Calculated properties

Zn$_2$Mn$_3$SbO$_8$ in P6$_3$mc, hexagonal
functional: PBE+U
total spin moment per formula unit: 0.00 μB

Mo$_2$AlSb$_3$ in P$\bar{4}$m2, tetragonal
functional: TASK
remark: another spin order may be lower
total spin moment per formula unit: 1.67 μB

MoRuNiAl in F$\bar{4}$3m, cubic
functional: r²SCAN+rVV10
remark: another spin order may be lower
total spin moment per formula unit: 1.28 μB

(CNCl)2(C2Cl4) in P-1
functional: r²SCAN+rVV10
total spin moment per formula unit: 0.00 μB

Sc4FePt3 in P4/mmm
functional: r²SCAN
total spin moment per formula unit: 1.30 μB

TiMoCo$_2$Ge$_2$ in P$\bar{4}$m2, tetragonal
functional: r²SCAN+rVV10
total spin moment per formula unit: 0.00 μB

Zr2NiGa3 in R-3m
functional: r²SCAN
total spin moment per formula unit: 0.00 μB

Sc5Zr2WN8 in C2/m
functional: PBEsol
total spin moment per formula unit: 0.00 μB

PbThF$_6$ in P2$_1$/m, monoclinic
functional: r²SCAN+rVV10
total spin moment per formula unit: 0.00 μB

Zr$_5$TiNi$_3$ in Fmmm, orthorhombic
functional: r²SCAN
total spin moment per formula unit: 0.34 μB

FeNiAs$_4$ in P2/m, monoclinic
functional: r²SCAN
total spin moment per formula unit: 0.00 μB

Zn$_2$Ge$_2$SbP$_3$ in C2, monoclinic
functional: HSE06
total spin moment per formula unit: 0.00 μB

MnSn2O6 in P42/mnm
functional: r²SCAN
total spin moment per formula unit: 3.00 μB

Mn$_3$FeNi$_2$ in P4/mmm, tetragonal
functional: LDA
remark: another spin order may be lower
total spin moment per formula unit: 11.19 μB

KFe$_3$SiO$_7$ in P3, trigonal
functional: r²SCAN+U
total spin moment per formula unit: 5.00 μB

HfCo2 in Fd-3m
functional: PBEsol
remark: doubtful
total spin moment per formula unit: 0.63 μB